Within HSE06, a W-on-Ta substitution (WTa) in 1:2 ordered perovskite Ba<sub>3</sub>MgTa<sub>2</sub>O<sub>9</sub> is found to have a donor level (+1/0) above E<sub>v</sub> of 3.57 eV, a donor level (+1/0) below E<sub>c</sub> of 1.29 eV, an acceptor level (0/−1) above E<sub>v</sub> of 4.09 eV, an acceptor level (0/−1) below E<sub>c</sub> of 0.76 eV, a double acceptor level (−1/−2) above E<sub>v</sub> of 4.50 eV and a double acceptor level (−1/−2) below E<sub>c</sub> of 0.35 eV. ordered AgSn<sub>0.5</sub>Ge<sub>0.5</sub>Cl<sub>3</sub> in R3 was studied in PBEsol, where its static k value equals 14.6. Within BEEF-vdW, the yttrium nickel germanide Y<sub>2</sub>NiGe<sub>3</sub> in P6/mmm (remark: doubtful: it includes the strain energy of another functional's geometry) is found to have an enthalpy of formation of -0.70 eV per atom. Within r²SCAN+rVV10, the chromium vanadium sulfide CrVS<sub>4</sub> in P-6m2 is found to have a bulk modulus K of 45 GPa. MoBr3 in P63/mcm (at 300 K) was studied in r²SCAN+U+rVV10, where its phonon frequency below which 50% of the heat is carried equals 39 cm^-1 and its phonon frequency below which 90% of the heat is carried equals 209 cm^-1. Within r²SCAN shifted to the HSE06 gap, the lithium thallium rhodium fluoride LiTl<sub>2</sub>Rh<sub>3</sub>F<sub>12</sub> in R-3m is found to have a direct optical absorption onset E<sub>onset</sub> at 1 μm⁻¹ of 3.64 eV, a computed E<sub>onset</sub> − E<sub>g</sub> of 0.18 eV, a direct optical absorption onset E<sub>onset</sub> at 10 μm⁻¹ of 3.86 eV, an optical absorption coefficient for vertical transitions at a wavelength of 589 nm of 0.00 per μm and a theoretical maximum power conversion efficiency of a 0.5 μm thick solar cell from direct absorption of 0.8 %. the lanthanum lutetium iridium telluride LaLu<sub>5</sub>IrTe<sub>2</sub> in Amm2 was studied in PBEsol, where its bulk modulus K equals 65 GPa. beta-Zr<sub>2</sub>O(PO<sub>4</sub>)<sub>2</sub> was studied in r2SCAN, where its electric field gradient V<sub>zz</sub> at Zr equals -11.8 ×10²¹ V/m², its EFG asymmetry parameter η at the Zr site equals 0.13, its magnitude of the Zr quadrupole coupling constant equals 50.0 MHz, its maximum zirconium nuclear quadrupole resonance (NQR) frequency equals 15.0 MHz, its electric field gradient V<sub>zz</sub> at P equals 2.64 ×10²¹ V/m² and its EFG asymmetry parameter η at the P site equals 0.77. CIAs in Pmmn was studied in rev-vdW-DF2, where its computed minimum direct band gap equals 2.363 eV. the scandium titanium nitride Sc<sub>2</sub>Ti<sub>6</sub>N in Fm-3m (uniaxially strained by +1.5% along [001]) was studied in CHGNet 0.3.0 (machine-learned potential), where its volume equals 17.0 A^3/atom. Within PBEsol, a neutral Pd vacancy (VPd) (site 3 of 5) in MnPd<sub>14</sub>Cu intermetallic in P4/mmm (32-atom simulation cell) is found to have a mean density of states in a window of roughly ±0.4 eV centred on E<sub>F</sub> of 1.378 states/eV per atom, a DOS spin polarization near E<sub>F</sub> of 5.63 %, a total spin moment m<sub>s</sub> of the cell of 10.4 Bohr magnetons and a highest spin magnetic moment among all atomic sites of 3.910 Bohr magnetons. Within r2SCAN, MnPt9Cu2 in P4/mmm is found to have a volume of 14.6 A^3/atom. Within r²SCAN shifted to the HSE06 gap, ordered K<sub>0.5</sub>Na<sub>0.5</sub>BH<sub>4</sub> in R-3m is found to have a direct optical absorption onset E<sub>onset</sub> at 1 μm⁻¹ of 7.90 eV, a computed E<sub>onset</sub> − E<sub>g</sub> of 0.22 eV, a direct optical absorption onset E<sub>onset</sub> at 10 μm⁻¹ of 8.04 eV, an optical absorption coefficient for vertical transitions at a wavelength of 589 nm of 0.00 per μm and a theoretical maximum power conversion efficiency of a 0.5 μm thick solar cell from direct absorption of 0.0 %. ZrAuLi intermetallic in I4mm was studied in SevenNet-0 (machine-learned potential) (remark: doubtful: it relaxed to a cell whose proportions differ from the given one's by over 8%), where its c<sub>44</sub> equals 27.67 GPa and its Poisson's ratio ν<sub>H</sub> in the Hill approximation equals 0.401. Within r2SCAN, Zr2MnAu in P4/mmm is found to have a Zr-site μ<sub>spin</sub> magnitude (incl. SOC) of 0.55 Bohr magnetons, a Mn-site μ<sub>spin</sub> magnitude (incl. SOC) of 3.64 Bohr magnetons and a net spin magnetic moment including spin–orbit interaction of 1.90 μB per formula unit. the magnesium cadmium mercury telluride Mg<sub>2</sub>Cd<sub>3</sub>HgTe<sub>6</sub> in P3m1 was studied in r2SCAN, where its lowest zone-center optical phonon frequency (negative if imaginary) equals 16.62 cm^-1, its orientation-averaged phonon thermal conductivity at 300 K equals 2.301 W m-1 K-1 and its mean κ<sub>lat</sub> of the monoisotopic crystal at T = 300 K equals 2.339 W m-1 K-1. Within HSE06, the calcium ytterbium selenide CaYbSe<sub>2</sub> in R-3m (temperature: 300) is found to have a maximum directional lattice thermal conductivity κ<sub>lat</sub> at T = 300 K (BTE with HSE06 force constants) of 4.50 W m-1 K-1, a mean phonon thermal conductivity κ<sub>ph</sub> at 300 K for isotopically pure material (Boltzmann transport, HSE06) of 4.33 W m-1 K-1, a relative weight of the four-phonon channel in the scattering of phonons that carry heat, from HSE06-based Boltzmann transport at 300 K of 9.8 %, a mean free path above which phonons carry half of the heat at 300 K (Boltzmann transport, HSE06) of 21.4 nm, a phonon thermal conductivity along a at 300 K from the BTE with HSE06 force constants of 4.50 W m-1 K-1 and a κ<sub>L</sub> along b at 300 K (BTE, HSE06) of 4.50 W m-1 K-1. Within r²SCAN with HSE06 band edges, a native Ca interstitial (Ca<sub>i</sub>) in calcium tungsten oxide CaWO<sub>4</sub> in I4<sub>1</sub>/a (remark: further charges may be stable) is found to have a no. of unpaired electrons for defect charge +2 of 0.00, a no. of unpaired electrons for defect charge +1 of 1 and a no. of unpaired electrons for defect charge 0 of 2. Y2W2O7 in I41/a was studied in HSE06, on the structure from r²SCAN+U, of the electrons alone, at long wavelengths, where its birefringence magnitude equals 0.024 and its n equals 2.447. Within PBEsol, half-Heusler TaIrGe is found to have a harmonic average of the effective mass of holes over crystal directions of 0.650 m₀, a Hill-averaged shear modulus G<sub>H</sub> of 81.52 GPa, a Young's modulus E in the Hill approximation of 217.2 GPa, a c<sub>11</sub> of 294.7 GPa and a c<sub>12</sub> of 176.6 GPa. Ni<sub>3</sub>Ru<sub>2</sub>Ir<sub>4</sub> intermetallic in C2/m was studied in r2SCAN, where its density of states at the Fermi energy including spin-orbit interaction equals 1.08 per eV per atom and its spin-orbit-corrected cohesive energy E<sub>coh</sub> equals 5.70 eV per atom. Within r2SCAN, Y<sub>2</sub>Ni<sub>4</sub>GeP<sub>3</sub> in P-4m2 is found to have a real part of the dielectric constant at a wavelength of 633 nm of 5.3 and an imaginary dielectric function ε<sub>2</sub>(633 nm) of 15. Within r²SCAN+D3(BJ), Bi<sub>3</sub>S<sub>3</sub>O<sub>2</sub> in I4/mmm (+2.4% equibiaxial strain in (001), other strain components zero) is found to have a strain energy E<sub>s</sub> of 16.03 meV per atom and an average in-plane normal stress (+ tensile, − compressive) of 4.921 GPa. Within r²SCAN+rVV10 with HSE06 band edges, the AgYTe<sub>2</sub>(100)/Ca<sub>2</sub>Si(100) interface is found to have a VBO (AgYTe<sub>2</sub> relative to Ca<sub>2</sub>Si) of -1.24 eV and a CBO (AgYTe<sub>2</sub> relative to Ca<sub>2</sub>Si) of -0.475 eV.